DFT results

Mg2MnNb2O8 (C2/c) was studied in r2SCAN+U, where its average electron effective mass equals 7.00 mₑ.
A neutral In-on-P antisite (next to 1 P) in InGaP2 (R-3m) (32-atom cell) was studied in HSEsol, where its computed energy separation between the highest filled and lowest empty states equals 0.000 eV.